Compound  Symmetry  Functional  a [Å]  c lattice constant [Å]  measured
CuB2O4  I-42d  r2SCAN  11.483  5.626  a = 11.484, c = 5.62 Å (tetragonal)